When MgMo2O4 (space group Imma) is calculated with DFT-PBEsol, the unit cell volume (Z = 4) is 308.3 Å³ and the volume per atom is 11.01 Å³. We ran DFT-HSE06 on HfIrNi2Ge2 (space group P4mm) and found that its unit cell volume (6 atoms) is 85.21 Å³.